Task: estimate the G0W0 from HSE06 result for monoclinic calcium niobium oxide Ca3NbO6 in P2_1 (start: HSE06).
Answer: HSE06+G0W0 band gap 3.06 eV, minimum direct quasiparticle gap within a single spin channel (G_0W_0, HSE06 starting point) 3.12 eV, spin splitting of the conduction band edge (HSE06+G0W0) 3.43 eV and valence band edge spin splitting (HSE06+G0W0) 0.10 eV

Q: What does G0W0 from HSE06 give for Mn4VO5 in I4/m (start: HSE06)?
A: The HSE06+G0W0 band gap is 2.15 eV, the minimum direct quasiparticle gap within a single spin channel (G_0W_0, HSE06 starting point) is 2.38 eV, the spin splitting of the conduction band edge (HSE06+G0W0) is 0.00 eV and the valence band edge spin splitting (HSE06+G0W0) is 0.00 eV.